DFT results

Within PBEsol, Sc2Ti3Te4 [C2/m] is found to have a magnetic moment of 0.00 μB per formula unit. In12Sb3PO28 [C2/m] was studied in HSE06, where its total spin moment equals 0.00 μB per formula unit. Within r²SCAN+U, BeNiO3 [P6_3/mmc] is found to have a total spin moment of 0.00 μB per formula unit. LaB2C2 [P4/mbm] was studied in PBEsol, where its total spin moment equals 0.00 μB per formula unit. Within PBE, La2TiFeO6 [P4/mmm] (remark: another spin order may be lower) is found to have a magnetic moment of 3.33 μB/formula unit. Within WC, RhCoAl2 [Pm-3m] is found to have a total magnetic moment per formula unit of 0.16 μB. TiVSn2O8 [Immm] was studied in r²SCAN+D3(BJ)-ATM (remark: another spin order may be lower), where its total magnetic moment equals 1.00 μB per formula unit. Sc6C2O2N [C2/m] was studied in r2SCAN, where its magnetic moment per formula unit equals 0.00 μB. Within r2SCAN, Sc2Fe3As [P6_3/mmc] (remark: the magnetic order is undecided) is found to have a net moment per formula unit of 0.00 μB. Within optB86b-vdW, La4Te2I3 [P-3m1] is found to have a net magnetic moment of 0.00 μB per formula unit. MgTi3N4 [R-3m] was studied in r2SCAN, where its net moment per formula unit equals 0.00 μB. Fe2Co4InAl [R-3m] was studied in SCAN (remark: another spin order may be lower), where its net moment per formula unit equals 10.38 μB. VW3(PO4)6 [P1] was studied in r²SCAN+U, where its magnetic moment equals 5.00 μB per formula unit. CrTiNb2S4 [P2/c] was studied in r²SCAN+rVV10, where its total spin moment equals 0.00 μB per formula unit. Mo2Co5Rh [Amm2] was studied in PBEsol (remark: other calculations of this phase find no net moment), where its total spin moment equals 1.59 μB per formula unit. Within HSE06, NaNdMnWO6 [Pc] (remark: 4f moments left out) is found to have a total magnetic moment per formula unit of 0.00 μB. BaClF [Pnma] was studied in r²SCAN0, where its net magnetic moment equals 0.00 μB per formula unit. Mn3Pd4Zn [I4/mmm] was studied in r2SCAN, where its total spin moment equals 0.00 μB per formula unit. Within r2SCAN, Na2Cr2HfS6 [C2/m] is found to have a magnetic moment of 0.00 μB per formula unit. Within WC, MnB2 [P6/mmm] (remark: not the ground state) is found to have a magnetic moment per formula unit of 1.82 μB. Ni4Ag [R-3m] was studied in r2SCAN (remark: another spin order may be lower), where its net magnetic moment equals 2.88 μB per formula unit. CoAuO2 [P6_3/mmc] was studied in r²SCAN+rVV10, where its total magnetization equals 0.00 μB per formula unit. Within r2SCAN, Th2Mn2I [Cmcm] is found to have a total spin moment of 0.00 μB per formula unit. Co3Te4 [Fd-3m] was studied in r2SCAN, where its net magnetic moment equals 0.00 μB per formula unit. Within Hartree-Fock, Mn3WO6 [R-3] (remark: not the ground state) is found to have a total magnetization of 15.0 μB per formula unit. PdFe8Pt3 [P2/m] was studied in PBEsol (remark: another spin order may be lower), where its net moment per formula unit equals 22.77 μB. MgO2 [Pa-3] was studied in r2SCAN, where its magnetic moment equals 0.00 μB per formula unit. Within r2SCAN, NiS [P2_13] (remark: the magnetic order is undecided) is found to have a net magnetic moment of 0.5 μB per formula unit. Within r2SCAN, TiCo2Si2 [I4/mmm] is found to have a magnetic moment per formula unit of 0.00 μB. Tl2RaBaO5 [Cc] was studied in r2SCAN, where its net magnetic moment equals 0.00 μB per formula unit. Within r²SCAN+U, K2VIO7 [P-1] is found to have a total spin moment per formula unit of 0.00 μB. ZrOs2Si2 [Pbcm] was studied in r2SCAN, where its total magnetization equals 0.00 μB per formula unit.